Formula  Symmetry  Theory  Result
Y4Bi2PTe  P2/m  r2SCAN+rVV10  unscreened Drude plasma energy 3.38 eV; lowest of the three principal unscreened plasma energies 3.27 eV; lowest-energy plasmon 15.43 eV; percentage of solar radiation absorbed by an opaque slab 63 %; luminous transmittance T_lum for a 10 nm thin film 43 %; hyperbolic spectral bandwidth Δ(ħω) 0.00 eV
ruthenium gallium boride Ru2GaB  Cmcm  r2SCAN  unscreened Drude plasma energy 4.59 eV; lowest of the three principal unscreened plasma energies 3.18 eV; lowest-energy plasmon 22.54 eV; percentage of solar radiation absorbed by an opaque slab 48 %; luminous transmittance T_lum for a 10 nm thin film 22 %; hyperbolic spectral bandwidth Δ(ħω) 0.06 eV
NbV4N2  C2/m  r2SCAN  unscreened Drude plasma energy 4.20 eV; lowest of the three principal unscreened plasma energies 3.49 eV; lowest-energy plasmon 17.94 eV; percentage of solar radiation absorbed by an opaque slab 38 %; luminous transmittance T_lum for a 10 nm thin film 17 %; hyperbolic spectral bandwidth Δ(ħω) 0.00 eV
intermetallic BaCaCu2Zn2  P-3m1  r2SCAN  unscreened Drude plasma energy 4.57 eV; lowest of the three principal unscreened plasma energies 2.32 eV; lowest-energy plasmon 10.52 eV; plasmonic figure of merit −ε′/ε″ at 633 nm 0.80; percentage of solar radiation absorbed by an opaque slab 31 %; luminous transmittance T_lum for a 10 nm thin film 34 %